Simulation summary

r²SCAN predicts that TiRe₂FeAl₂ in No. 12 has a total spin moment of 0.00 μB/formula unit.
r²SCAN gives LiNiPd₂ in No. 225 a total spin moment of 1.4 μB/formula unit.
r2SCAN+rVV10 predicts that Ni2PbO4 in Fd-3m (remark: another spin order may be lower) has a total spin moment of 4.00 μB/formula unit.
PBEsol+SOC predicts that Ti₃Rh₂CoAl₃ in No. 189 has a total spin moment of 0.42 μB/formula unit.
r²SCAN gives Li₃B₂Cl₉ in No. 4 a total spin moment of 0.00 μB/formula unit.
r²SCAN gives Ba₃P₄ in No. 43 a total spin moment of 0.00 μB/formula unit.
r2SCAN+rVV10 gives ZrTa₂O₇ in No. 1 a total spin moment of 0.00 μB/formula unit.
r²SCAN predicts that HoSc₂Mn₉ in No. 166 (remark: 4f moments left out) has a total spin moment of 0.00 μB/formula unit.
r2SCAN+U+rVV10 predicts that MgTiTeCl₃ in No. 156 (remark: the magnetic order is undecided) has a total spin moment of 1.00 μB/formula unit.
WC predicts that cubic Laves phase dysprosium dialuminide (remark: other calculations of this phase find no net moment) has a total spin moment of 4.88 μB/formula unit.
HSE06 predicts that Hg₃₆O₃₅(O₃) in No. 1 has a total spin moment of 0.00 μB/formula unit.
rSCAN gives nickel(II) chromite in No. 227 a total spin moment of 4.00 μB/formula unit.
r2SCAN+U predicts that NaAlCrF₆ in No. 113 (remark: the magnetic order is undecided) has a total spin moment of 4.00 μB/formula unit.
r²SCAN gives SrEuN₄ in No. 5 a total spin moment of 0.00 μB/formula unit.
rev-vdW-DF2 predicts that NaBiO2 in Cc has a total spin moment of 0.00 μB/formula unit.
PBEsol predicts that Fe₃Al₄ in No. 12 has a total spin moment of 0.00 μB/formula unit.
r2SCAN+rVV10 gives RhHg₇As₁₆ in No. 1 a total spin moment of 0.00 μB/formula unit.
r²SCAN predicts that OsAl₃ in No. 194 has a total spin moment of 0.00 μB/formula unit.
r²SCAN predicts that SrNb2O6 in P63/m has a total spin moment of 0.00 μB/formula unit.
HSE06+D3(BJ) predicts that samarium disulfide in No. 129 (remark: another spin order may be lower) has a total spin moment of 5.05 μB/formula unit.
LDA predicts that MgCu2WO6 in R3 (remark: another spin order may be lower) has a total spin moment of 1.74 μB/formula unit.
PBEsol gives CoNiB in No. 69 (remark: other calculations of this phase find no net moment) a total spin moment of 0.53 μB/formula unit.
r²SCAN predicts that CuAu-type NiPt has a total spin moment of 1.29 μB/formula unit.
HSEsol gives BaIrO3 in Pm-3m a total spin moment of 1.0 μB/formula unit.